DFT results

Task: estimate the r²SCAN result for Sc3RhAl3Ge2 (P-62m) (remark: metallic, and in good metals electrons carry most of the heat).
Answer: bulk over shear modulus 1.37, longitudinal sound speed 6.73 km/s, transverse sound speed 4.09 km/s, mean sound speed 4.52 km/s, Debye temperature 520 K and minimum lattice thermal conductivity 1.2 W/(m K)